Within r²SCAN, TaVB4 (space group Pmma) is found to have a unit cell volume (12 atoms) of 102.1 Å³ and a volume per atom of 8.508 Å³.

L12 Pt3Sn (space group Pm-3m) was studied in PBEsol, where its unit cell volume equals 64.31 Å³, its number of formula units Z equals 1 and its volume per atom equals 16.08 Å³.

NdBi (space group Fm-3m) was studied in r²SCAN, where its unit cell volume equals 275.4 Å³, its number of formula units Z equals 4 and its volume per atom equals 34.42 Å³.

Within PET-OMat-S (machine-learned potential), ZnTaNbO6 (space group P42nm) is found to have a unit cell volume (Z = 2) of 215.1 Å³.

Within r²SCAN, β-berlinite (AlPO4) is found to have a unit cell volume of 256.1 Å³ and a number of atoms in the cell of 18.

Within MACE-MPA-0 (machine-learned potential), Ga3N2P (space group No. 36) is found to have a unit cell volume of 343.1 Å³ and a number of formula units Z of 4.

weberite-type Ag2Te2O7 was studied in r²SCAN, where its unit cell volume (44 atoms) equals 565.8 Å³.

KAgGe2H6 (space group No. 6) was studied in HSE06, where its unit cell volume (10 atoms) equals 188.5 Å³.

Within PBE, magnesium vanadium oxide (MgVO3) (space group No. 63) is found to have a unit cell volume of 284.8 Å³, a number of atoms in the cell of 20 and a volume per atom of 14.24 Å³.

SrHfTeO6 (space group P312) was studied in HSE06, where its unit cell volume equals 132.5 Å³ and its number of atoms in the cell equals 9.

Within optB88-vdW, Ta4GaSe4S4 (space group No. 216) is found to have a unit cell volume (52 atoms) of 1126 Å³.

Within r²SCAN, intermetallic Hf2Pd (space group No. 139) is found to have a unit cell volume of 115.6 Å³ and a number of atoms in the cell of 6.

Within r²SCAN, MgP (space group P-62m) is found to have a unit cell volume of 223.5 Å³ and a number of formula units Z of 6.

Within PBEsol, Ta2Nb2WB5 (space group R-3m) is found to have a unit cell volume (hexagonal axes, 30 atoms) of 350.3 Å³.

alpha-LaB3O6 was studied in r²SCAN, where its unit cell volume equals 422.4 Å³ and its number of atoms in the cell equals 40.

Within r²SCAN, scheelite-type ZrGeO4 is found to have a unit cell volume (24 atoms) of 252.1 Å³ and a volume per atom of 10.50 Å³.

Within r²SCAN, RuIr3 (space group I4/mmm) is found to have a unit cell volume (8 atoms) of 112.1 Å³.

Within PBEsol, barium tantalum oxide (BaTa4O6) (space group No. 123) is found to have a unit cell volume (Z = 1) of 141.4 Å³ and a volume per atom of 12.86 Å³.

YHfZr3AlN2 (space group No. 156) was studied in SevenNet-0 (machine-learned potential), where its unit cell volume (8 atoms) equals 145.2 Å³ and its volume per atom equals 18.15 Å³.

Ca2Ga2Al2Se7S (space group No. 6) was studied in PBEsol, where its unit cell volume equals 354.7 Å³, its number of formula units Z equals 1 and its volume per atom equals 25.34 Å³.

Ta2Pt3Se8 (space group Pbam) was studied in r2SCAN+rVV10, where its unit cell volume equals 581.9 Å³, its number of formula units Z equals 2 and its volume per atom equals 22.38 Å³.

Within rMS-RPBEl, Sn2O (space group P42/mnm) is found to have a unit cell volume (Z = 2) of 126.2 Å³.

intermetallic Y2TaCo2 (space group No. 71) was studied in SevenNet-0 (machine-learned potential), where its unit cell volume (10 atoms) equals 191.9 Å³ and its volume per atom equals 19.19 Å³.

Within r2SCAN+rVV10, intermetallic Mg3Y2Au2 (space group No. 65) is found to have a unit cell volume (Z = 2) of 333.0 Å³ and a volume per atom of 23.79 Å³.